First-principles data

L12 ZrPt3(111), 6.9 Å film by PBEsol → surface energy γ 2.08 J/m²
Tl2B12H12 (space group Fm-3) by HSE06 → electronic part of the relative permittivity (εel) 3.10, refractive index (RI) 1.76, optical birefringence 0.000, below-bandgap Fresnel reflectance 0.076, clamped-ion polarisability 30.1 Å³ per formula unit
BeP2 (space group C2/c), at 600 K by r2SCAN → a-axis phonon thermal conductivity κph 36 W/(m·K), lattice thermal conductivity κl in the b direction 36 W/(m·K), κ_lat (c axis) 31 W/(m·K)
ScTe (space group Fm-3m) by r2SCAN+rVV10 → density of states at the Fermi energy including spin-orbit interaction 0.73 per eV per atom
TaSiAs (space group P4/nmm) by r2SCAN → shear modulus 110 GPa, Young modulus 271 GPa
RuB(010) (space group Immm), 7.4 Å film by vdW-DF3-opt2 (remark: doubtful: it includes the strain energy of another functional's geometry) → surface energy γ 3.43 J/m²
In4Te3 (space group R-3m), on the lattice of Bi4Te3 by PET-OMAD-S (machine-learned potential) → lowest optical-branch frequency at the BZ center (negative for an imaginary mode) 27.99 1/cm
AgIn2AsS2 (space group I-4m2), Mn on In's site, in the growth that favours it most by r2SCAN+rVV10 with HSE06 band edges → energy of formation for net charge -1 with the electron chemical potential at the VBM 1.45 eV
RbBa4F10 (space group I4/mmm) by r2SCAN → D(EF) 0.33 per eV per atom
CuTaO3F (space group P-1) by r2SCAN+U → hull distance 36 meV per atom, crystallographic density Dx 6.90 g cm⁻³, formation energy per atom including spin-orbit coupling -2.474 eV per atom
ZrAgZn2 (space group Fm-3m) by HSE06 → calculated E_gap 0.00 eV
CsCdAuS2 (space group Cmme), mobile holes (h⁺) by HSE06 with spin–orbit coupling → maximum PF/τ at 300 K 12 ×10¹⁰ W/(m K² s), maximum PF/τ at 600 K 26 ×10¹⁰ W/(m K² s), maximum PF/τ at 900 K 36 ×10¹⁰ W/(m K² s)